Calculated properties

According to r²SCAN+rVV10, Cd4Te3Se (R3m) has an electron effective mass mn* (density of states) of 0.10 m₀, an effective conduction band density of states (300 K) of 7.9e+17 cm⁻³, a ΔE to next CB of 1.22 eV, an effective hole mass of 0.67 m₀, a density-of-states mass md* for holes of 1.4 m₀ and an effective density of states in the valence band at 300 K of 4.1e+19 cm⁻³.